First-principles data

Task: estimate the r²SCAN+rVV10 result for hexagonal RuCsO3 (P6_3/mmc).
Answer: ρ_calc 5.19 g/cm^3 and E_coh 4.52 eV/atom

Task: estimate the r2SCAN result for cubic Al2FeCr (Fm-3m).
Answer: volume per atom 12.8 A^3/atom

Task: estimate the PBE+D3(BJ) result for InGa3O6 (Cm).
Answer: average electron effective mass 0.22 m_e

Q: What does PBE give for monoclinic PtPdGeSi (P2_1) (superlattice with 2/2 periodicity)?
A: The N(E) within ~0.4 eV of EF is 0.302 states/eV per atom.

Q: What does PBE+D3(BJ) give for trigonal MoTaS2Se2 (P3m1) (biaxial ε∥ = -1.5%, (0001) plane)?
A: The volume per atom is 18.8 A^3/atom.

Q: What does LDA give for cubic PdSb3As3P (Pm-3m)?
A: The formation energy per atom is 0.06 eV/atom.

Task: estimate the r2SCAN result for hexagonal Au2Ba (P6/mmm) ((10-10) plane strained biaxially by +1%, remaining dimensions unchanged).
Answer: N(E) within ~0.2 eV of EF 0.318 states/eV per atom, ⟨vF⟩ 6.275 10⁵ m/s, orientationally averaged unscreened plasma frequency 4.158 eV, direction-averaged ρλ 24.50 10⁻¹⁶ Ω m², elastic strain energy 1.827 meV atom⁻¹ and average in-plane stress (tensile positive) 1.012 GPa

Task: estimate the GW (G0W0 from PBE) result for half-Heusler SnAuSc (F-43m) (1.5 GPa).
Answer: calculated minimum vertical band gap 1.726 eV